Sc3ZrSi8 [Pmm2]; r2SCAN; density of states at the Fermi level 0.30 per eV per atom
Pd8AsP2 [C2/m, No. 12]; r2SCAN; density of states at the Fermi level 0.31 per eV per atom
TlMgAcH [P4/nmm, No. 129]; r2SCAN; density of states at the Fermi level 0.39 per eV per atom
FeErC2 [Amm2, No. 38]; r2SCAN; density of states at the Fermi level 0.40 per eV per atom
NiAlGe [P4/nmm]; r2SCAN; density of states at the Fermi level 0.33 per eV per atom
VNb2Ti [P4/mmm, No. 123]; r2SCAN; density of states at the Fermi level 1.20 per eV per atom
SnNi5Ge [P4/mmm, No. 123]; r2SCAN; density of states at the Fermi level 0.19 per eV per atom
Pd4SrBa2Sb3 [P-4m2, No. 115]; r2SCAN+rVV10; density of states at the Fermi level 0.43 per eV per atom
Zn2RhGe2 [C2/m, No. 12]; r2SCAN; density of states at the Fermi level 0.28 per eV per atom
Sc3OS [Cmcm]; r2SCAN; density of states at the Fermi level 0.42 per eV per atom
In2AgHf [P4/mmm, No. 123]; r2SCAN; density of states at the Fermi level 0.45 per eV per atom
Ti5Si2Bi2 [Cmce]; r2SCAN; density of states at the Fermi level 0.75 per eV per atom
Al4Ga3InBa2 [P-4m2, No. 115]; r2SCAN; density of states at the Fermi level 0.21 per eV per atom
AgRhSr2 [P4/mmm, No. 123]; r2SCAN; density of states at the Fermi level 0.29 per eV per atom
PtMg3 [P6_3cm, No. 185]; r2SCAN; density of states at the Fermi level 0.46 per eV per atom
VNb2Te4Se2 [P3m1, No. 156]; r2SCAN+rVV10; density of states at the Fermi level 0.38 per eV per atom
Ca3PdZn8 [R-3m]; r2SCAN; density of states at the Fermi level 0.43 per eV per atom
Zr2Si (dizirconium silicide) [P-62m, No. 189]; r2SCAN; density of states at the Fermi level 0.56 per eV per atom
AuRhCa4 [C2/c, No. 15]; r2SCAN; density of states at the Fermi level 0.52 per eV per atom
Ag4La3Ba [P4/mmm, No. 123]; r2SCAN; density of states at the Fermi level 0.77 per eV per atom
TiRh5 [Cmmm]; r2SCAN; density of states at the Fermi level 1.05 per eV per atom
ordered Hf0.5Ti0.5Zn2 [Pmmm, No. 47]; r2SCAN; density of states at the Fermi level 0.65 per eV per atom
HfSrSb2 [R-3m, No. 166]; r2SCAN+rVV10; density of states at the Fermi level 0.17 per eV per atom
Ti8AlSn2 [C2/m]; r2SCAN; density of states at the Fermi level 0.70 per eV per atom